CePuH₄ (P4/mmm); r2SCAN; E_above_hull: 3 meV atom⁻¹; cohesive energy of the solid: 3.41 eV/atom; DOS(EF): 0.18 per eV per atom; band value of the electronic specific heat coefficient: 2.46 mJ/(mol K²); theoretical density: 8.02 g/cm³
B2 rhodium aluminide (RhAl), uniaxial [110] strain of +2%, laterally clamped; PBEsol+DMFT; linear specific heat coefficient γ: 1.274 mJ/(mol K²)
Ni₂In (Cmcm), -1.5% [100] uniaxial strain; PBEsol+DMFT; linear specific heat coefficient γ: 6.816 mJ/(mol K²)
Ni₆ZnP (R-3m); r2SCAN; E_above_hull: 95 meV atom⁻¹; cohesive energy of the solid: 4.29 eV/atom; DOS(EF): 0.73 per eV per atom; band value of the electronic specific heat coefficient: 13.76 mJ/(mol K²); theoretical density: 8.64 g/cm³
MnRuBiP₃ (Pm); PBEsol+DMFT; linear specific heat coefficient γ: 12.192 mJ/(mol K²)
YPtCuGe₂ (I-4m2); r2SCAN; E_above_hull: 18 meV atom⁻¹; cohesive energy of the solid: 5.02 eV/atom; DOS(EF): 0.33 per eV per atom; band value of the electronic specific heat coefficient: 3.90 mJ/(mol K²); theoretical density: 9.33 g/cm³; formation enthalpy with spin-orbit coupling: -0.723 eV/atom
LaRu2Ga2 (I4/mmm); PBEsol+DMFT; linear specific heat coefficient γ: 8.775 mJ/(mol K²)
MnCu₇ (Fm-3m); r2SCAN; 300 K volume: 12.09 Å³/atom; mass density at 300 K: 8.58 g/cm³; static-lattice bulk modulus: 148 GPa; bulk modulus at 0 K: 145 GPa; bulk modulus at 300 K: 139 GPa; isobaric heat capacity at 300 K: 196.0 J/(mol K)
Ca₃Pt₇Al₂ (R-3m); r2SCAN; E_above_hull: 5 meV atom⁻¹; cohesive energy of the solid: 5.50 eV/atom; DOS(EF): 0.38 per eV per atom; band value of the electronic specific heat coefficient: 10.8 mJ/(mol K²); theoretical density: 11.69 g/cm³; formation enthalpy with spin-orbit coupling: -1.043 eV/atom
WV₂ (Fd-3m); PBEsol; frequency of the lowest Γ-point optical mode (negative values denote imaginary frequencies): 150.3 1/cm; mean linear thermal expansivity at 300 K: 5.378 ppm/°C; macroscopic Grüneisen parameter at 300 K: 1.477; heat capacity at constant pressure (300 K): 69.39 J/(mol K); entropy at 298.15 K: 83.79 J/(mol K)
Hf₂MoIn (P4/mmm); PBEsol+DMFT; linear specific heat coefficient γ: 5.668 mJ/(mol K²)
Zr₄MnPdP₂ (Pm); PBEsol+DMFT; linear specific heat coefficient γ: 51.520 mJ/(mol K²)
alpha-SrGe(PO₄)₂; r2SCAN; CV at 50 K: 26 J/(mol K); CV at 100 K: 76 J/(mol K); CV at 200 K: 148 J/(mol K); CV at 298 K: 193 J/(mol K); CV at 600 K: 258 J/(mol K); CV at 1000 K: 282 J/(mol K)
BaThBr₆ (Pmma); r2SCAN+rVV10; vibrational entropy at 50 K: 64.0 J/(mol K); vibrational entropy at 100 K: 159.2 J/(mol K); vibrational entropy at 200 K: 283.2 J/(mol K); vibrational entropy at 298 K: 360.0 J/(mol K); vibrational entropy at 600 K: 497.6 J/(mol K); vibrational entropy at 1000 K: 599.2 J/(mol K)
Sr₃Pt₄In₇ (C2/m); r2SCAN; E_above_hull: 33 meV atom⁻¹; cohesive energy of the solid: 3.96 eV/atom; DOS(EF): 0.38 per eV per atom; band value of the electronic specific heat coefficient: 12.5 mJ/(mol K²); theoretical density: 9.29 g/cm³; formation enthalpy with spin-orbit coupling: -0.733 eV/atom
Ni₂SbTe (P-6m2); r2SCAN, harmonic; upper edge divided by lower edge of the lowest-frequency gap in the r2SCAN phonon spectrum (set to 1 without a gap): 1; r2SCAN zero-point vibrational energy: 25.4 meV atom⁻¹; DFT (r2SCAN) vibrational entropy at T = 298 K: 149.2 J/(mol K)
LaCu₂AlGe (P4/nmm); r2SCAN; E_above_hull: 22 meV atom⁻¹; cohesive energy of the solid: 4.40 eV/atom; DOS(EF): 0.39 per eV per atom; band value of the electronic specific heat coefficient: 4.60 mJ/(mol K²); theoretical density: 6.65 g/cm³
famatinite Cu3SbS4 (I-42m); r2SCAN; isobaric heat capacity at 300 K: 188.0 J/(mol K); mass-specific heat capacity at 300 K: 0.428 kJ/(kg K); electronic specific heat Cel: 0.8 J/(mol K)
ScRuPtAl (Pmmm); r2SCAN; E_above_hull: 17 meV atom⁻¹; cohesive energy of the solid: 5.93 eV/atom; DOS(EF): 0.18 per eV per atom; band value of the electronic specific heat coefficient: 1.72 mJ/(mol K²); theoretical density: 10.08 g/cm³; formation enthalpy with spin-orbit coupling: -1.015 eV/atom
Cs₃PaU₂Se₆ (C2/m); r2SCAN+rVV10; E_above_hull: 0.0 meV atom⁻¹; cohesive energy of the solid: 4.72 eV/atom; DOS(EF): 0.45 per eV per atom; band value of the electronic specific heat coefficient: 12.7 mJ/(mol K²); theoretical density: 6.62 g/cm³; formation enthalpy with spin-orbit coupling: -1.589 eV/atom
Mo₂SeS₃ (P-6m2); r2SCAN+rVV10; CV at 50 K: 17.4 J/(mol K); CV at 100 K: 55.8 J/(mol K); CV at 200 K: 108.0 J/(mol K); CV at 298 K: 127.8 J/(mol K); CV at 600 K: 144.0 J/(mol K); CV at 1000 K: 147.6 J/(mol K)
LaSnTaO₆ (P2₁/c); PET-MAD, harmonic, at constant volume, on a structure that the potential relaxed and DFT didn't; harmonic phonon heat capacity at 298 K calculated with a machine-learned potential: 175.5 J/(mol K)
Ti₂Co, film, in (001) orientation,, ~10 Å thick ({100} of the parent cubic lattice); PBEsol+DMFT; linear specific heat coefficient γ: 12.396 mJ/(mol K²)
Ni₇PdPt₄ (P-1); r2SCAN; E_above_hull: 41 meV atom⁻¹; cohesive energy of the solid: 5.01 eV/atom; DOS(EF): 1.06 per eV per atom; band value of the electronic specific heat coefficient: 30.0 mJ/(mol K²); theoretical density: 14.06 g/cm³; formation enthalpy with spin-orbit coupling: -0.056 eV/atom
Ba₂Ga₇Ge (P-4m2); r2SCAN; E_above_hull: 21 meV atom⁻¹; cohesive energy of the solid: 3.27 eV/atom; DOS(EF): 0.24 per eV per atom; band value of the electronic specific heat coefficient: 5.7 mJ/(mol K²); theoretical density: 6.16 g/cm³
MgAg₂Au₃ (Cmmm); r2SCAN; E_above_hull: 14 meV atom⁻¹; cohesive energy of the solid: 3.22 eV/atom; DOS(EF): 0.28 per eV per atom; band value of the electronic specific heat coefficient: 3.90 mJ/(mol K²); theoretical density: 13.27 g/cm³; formation enthalpy with spin-orbit coupling: -0.263 eV/atom
Sc₂Fe₃Al (P6₃/mmc); r2SCAN; E_above_hull: 10 meV atom⁻¹; cohesive energy of the solid: 4.53 eV/atom; DOS(EF): 0.67 per eV per atom; band value of the electronic specific heat coefficient: 9.48 mJ/(mol K²); theoretical density: 5.15 g/cm³
CoNiGa₂ (P4/mmm); r2SCAN; E_above_hull: 35 meV atom⁻¹; cohesive energy of the solid: 4.04 eV/atom; DOS(EF): 0.35 per eV per atom; band value of the electronic specific heat coefficient: 3.32 mJ/(mol K²); theoretical density: 9.02 g/cm³
In2Si2O7 (C2/m); r2SCAN; mean linear thermal expansivity at 300 K: 2.265 ppm/°C; macroscopic Grüneisen parameter at 300 K: 0.491; heat capacity at constant pressure (300 K): 186.0 J/(mol K); entropy at 298.15 K: 181.8 J/(mol K)
MgCdSi₂P₄ (I-4); PET-OMAD-S (machine-learned potential); frequency of the lowest Γ-point optical mode (negative values denote imaginary frequencies): 79.12 1/cm; mean linear thermal expansivity at 300 K: 4.853 ppm/°C; macroscopic Grüneisen parameter at 300 K: 0.668; heat capacity at constant pressure (300 K): 169.60 J/(mol K); entropy at 298.15 K: 200.48 J/(mol K)
AlN (aluminium nitride) (P4₂/mnm); PET-OMAD-S (machine-learned potential); frequency of the lowest Γ-point optical mode (negative values denote imaginary frequencies): 137.5 1/cm; mean linear thermal expansivity at 300 K: 3.194 ppm/°C; macroscopic Grüneisen parameter at 300 K: 0.733; heat capacity at constant pressure (300 K): 31.04 J/(mol K); entropy at 298.15 K: 21.66 J/(mol K) [measured: AlN (P63mc): linear thermal expansion coefficient 5.7 10⁻⁶/K (approximate design value), standard entropy 20.2 J/(mol K) (single crystal, 298 K); AlN (wurtzite, P63mc): heat capacity 30.1 J/(mol K) (298 K)]
Sc₃Zn₃Al (Imm2); r2SCAN; E_above_hull: 50 meV atom⁻¹; cohesive energy of the solid: 3.26 eV/atom; DOS(EF): 0.61 per eV per atom; band value of the electronic specific heat coefficient: 10.08 mJ/(mol K²); theoretical density: 4.58 g/cm³